SrLaAg2Ge2 (P-3m1) by DFT-r2SCAN => superconducting gap parameter Δ 0.019 meV, London penetration length 79 nm, coherence length ξ 3400 nm, phonon-enhanced Sommerfeld coefficient 9.0 mJ/(K² mol of formula units), density of states at the Fermi level for both spins 0.46 per eV per atom, Drude plasma frequency 2.9 eV
cubic Laves phase ThMg2 by DFT-r2SCAN => superconducting gap parameter Δ 0.26 meV, relative variation of the superconducting energy gap Δ 53 %, London penetration length 69 nm, coherence length ξ 200 nm, phonon-enhanced Sommerfeld coefficient 9.3 mJ/(K² mol of formula units), density of states at the Fermi level for both spins 0.79 per eV per atom
AgZnAl2 (R-3m) by DFT-r2SCAN => superconducting gap parameter Δ 0.039 meV, London penetration length 31 nm, coherence length ξ 4400 nm, phonon-enhanced Sommerfeld coefficient 3.5 mJ/(K² mol of formula units), density of states at the Fermi level for both spins 0.26 per eV per atom, Drude plasma frequency 7.5 eV
La3S4 (I-43d) by DFT-r2SCAN => superconducting gap parameter Δ 3.1 meV, relative variation of the superconducting energy gap Δ 14 %, London penetration length 150 nm, coherence length ξ 4.9 nm, phonon-enhanced Sommerfeld coefficient 49 mJ/(K² mol of formula units), density of states at the Fermi level for both spins 1.14 per eV per atom
BaAu5 (P6/mmm) by PBEsol + SOC => superconducting gap parameter Δ 0.058 meV, London penetration length 54 nm, coherence length ξ 1500 nm, phonon-enhanced Sommerfeld coefficient 9.4 mJ/(K² mol of formula units), density of states at the Fermi level for both spins 0.46 per eV per atom, Drude plasma frequency 4.4 eV
Zr5Sn3N (P63/mcm) by PBEsol + SOC => superconducting gap parameter Δ 0.019 meV, London penetration length 93 nm, coherence length ξ 2400 nm, phonon-enhanced Sommerfeld coefficient 15 mJ/(K² mol of formula units), density of states at the Fermi level for both spins 0.52 per eV per atom, Drude plasma frequency 2.5 eV
TaW (Cmmm) by DFT-r2SCAN => superconducting gap parameter Δ 0.088 meV, London penetration length 31 nm, coherence length ξ 1200 nm, phonon-enhanced Sommerfeld coefficient 5.2 mJ/(K² mol of formula units), density of states at the Fermi level for both spins 0.76 per eV per atom, Drude plasma frequency 7.8 eV
LuPtIn (P-62m) by PBEsol + SOC => superconducting gap parameter Δ 0.080 meV, London penetration length 67 nm, coherence length ξ 680 nm, phonon-enhanced Sommerfeld coefficient 7.0 mJ/(K² mol of formula units), density of states at the Fermi level for both spins 0.68 per eV per atom, Drude plasma frequency 3.6 eV
half-Heusler ZrRuSb by DFT-r2SCAN => superconducting gap parameter Δ 1.2 meV, relative variation of the superconducting energy gap Δ 22 %, London penetration length 65 nm, coherence length ξ 32 nm, phonon-enhanced Sommerfeld coefficient 16 mJ/(K² mol of formula units), density of states at the Fermi level for both spins 1.25 per eV per atom
Hf2PdSb3 (P-4m2) by DFT-r2SCAN => superconducting gap parameter Δ 0.25 meV, relative variation of the superconducting energy gap Δ 47 %, London penetration length 63 nm, coherence length ξ 280 nm, phonon-enhanced Sommerfeld coefficient 10 mJ/(K² mol of formula units), density of states at the Fermi level for both spins 0.45 per eV per atom
Nb3Ru4Cu (I4/mmm) by DFT-r2SCAN => superconducting gap parameter Δ 0.21 meV, relative variation of the superconducting energy gap Δ 100 %, London penetration length 87 nm, coherence length ξ 230 nm, phonon-enhanced Sommerfeld coefficient 10 mJ/(K² mol of formula units), density of states at the Fermi level for both spins 0.37 per eV per atom
NiPtSi2 (P21/m) by PBEsol + SOC => superconducting gap parameter Δ 0.045 meV, London penetration length 51 nm, coherence length ξ 1700 nm, phonon-enhanced Sommerfeld coefficient 5.5 mJ/(K² mol of formula units), density of states at the Fermi level for both spins 0.42 per eV per atom, Drude plasma frequency 4.5 eV
SrZn2 (Imma) by DFT-r2SCAN => superconducting gap parameter Δ 0.12 meV, London penetration length 65 nm, coherence length ξ 600 nm, phonon-enhanced Sommerfeld coefficient 5.4 mJ/(K² mol of formula units), density of states at the Fermi level for both spins 0.50 per eV per atom, Drude plasma frequency 3.7 eV
In3Se4 (R-3m) by DFT-r2SCAN => superconducting gap parameter Δ 0.30 meV, relative variation of the superconducting energy gap Δ 59 %, London penetration length 78 nm, coherence length ξ 360 nm, phonon-enhanced Sommerfeld coefficient 3.9 mJ/(K² mol of formula units), density of states at the Fermi level for both spins 0.14 per eV per atom
Zr3C (R-3m) by DFT-r2SCAN => superconducting gap parameter Δ 0.50 meV, relative variation of the superconducting energy gap Δ 130 %, London penetration length 73 nm, coherence length ξ 83 nm, phonon-enhanced Sommerfeld coefficient 12 mJ/(K² mol of formula units), density of states at the Fermi level for both spins 0.79 per eV per atom
A15 Mo3Os (Pm-3n) by DFT-r2SCAN => superconducting gap parameter Δ 3.2 meV, relative variation of the superconducting energy gap Δ 29 %, London penetration length 60 nm, coherence length ξ 11 nm, phonon-enhanced Sommerfeld coefficient 21 mJ/(K² mol of formula units), density of states at the Fermi level for both spins 0.88 per eV per atom